DFT results

chalcopyrite AgGaSe2 (space group I-42d) by DFT-r2SCAN -> (s11 + s12) at T = 0 K 19.4 1/TPa, elastic compliance S13 at 0 K -14.5 1/TPa, elastic compliance S33 at 0 K 36.8 1/TPa
hexagonal titanium silicocarbide (Ti3SiC2) (space group P63/mmc) by DFT-r2SCAN -> (s11 + s12) at T = 0 K 2.45 1/TPa, elastic compliance S13 at 0 K -0.67 1/TPa, elastic compliance S33 at 0 K 3.10 1/TPa
tetragonal In2SbAs (space group P-4m2) by r²SCAN+rVV10 -> (s11 + s12) at T = 0 K 14.5 1/TPa, elastic compliance S13 at 0 K -8.05 1/TPa, elastic compliance S33 at 0 K 22.6 1/TPa
rhombohedral perovskite lanthanum aluminum oxide by DFT-r2SCAN -> (s11 + s12) at T = 0 K 2.23 1/TPa, elastic compliance S13 at 0 K -0.49 1/TPa, elastic compliance S33 at 0 K 2.61 1/TPa
ilmenite-type calcium tin oxide by DFT-r2SCAN -> (s11 + s12) at T = 0 K 3.27 1/TPa, elastic compliance S13 at 0 K -1.41 1/TPa, elastic compliance S33 at 0 K 6.76 1/TPa
C11b Zr2Cu by DFT-r2SCAN -> (s11 + s12) at T = 0 K 7.52 1/TPa, elastic compliance S13 at 0 K -4.59 1/TPa, elastic compliance S33 at 0 K 12.2 1/TPa
orthorhombic trimanganese carbide (Mn3C) (space group Pnma) by DFT-r2SCAN -> elastic compliance S11 at 0 K 3.76 1/TPa, elastic compliance S22 at 0 K 5.22 1/TPa, elastic compliance S33 at 0 K 4.55 1/TPa, elastic compliance S12 at 0 K -0.35 1/TPa, elastic compliance S13 at 0 K -0.80 1/TPa, elastic compliance S23 at 0 K -0.97 1/TPa
orthorhombic lanthanum indate (space group Pnma) by DFT-r2SCAN -> elastic compliance S11 at 0 K 6.43 1/TPa, elastic compliance S22 at 0 K 7.10 1/TPa, elastic compliance S33 at 0 K 6.28 1/TPa, elastic compliance S12 at 0 K -2.31 1/TPa, elastic compliance S13 at 0 K -2.23 1/TPa, elastic compliance S23 at 0 K -2.13 1/TPa
tetragonal Be2TeSe (space group I-42d) by DFT-r2SCAN -> (s11 + s12) at T = 0 K 8.10 1/TPa, elastic compliance S13 at 0 K -3.08 1/TPa, elastic compliance S33 at 0 K 11.2 1/TPa
orthorhombic Sr3Al2N4 (space group Pnna) by DFT-r2SCAN -> elastic compliance S11 at 0 K 6.90 1/TPa, elastic compliance S22 at 0 K 5.21 1/TPa, elastic compliance S33 at 0 K 7.67 1/TPa, elastic compliance S12 at 0 K -1.41 1/TPa, elastic compliance S13 at 0 K -2.77 1/TPa, elastic compliance S23 at 0 K -0.19 1/TPa